Calculations on monoclinic ordered Mg0.75Cd0.25Sb in P2_1 (temperature: 300, bands: hse06, carriers: electrons, doping: 19) with r2SCAN's bands fitted to HSE06's (without spin-orbit coupling) yield an electronic gap of the bands employed (HSE06 hybrid functional) of 1.07 eV.